Simulation summary

Within phonons alone in PBEsol, at 300 K, Ca3 Si4 Sr1 (space group #25) is found to have a mean free path of electrons at 300 K of 7.7 nm.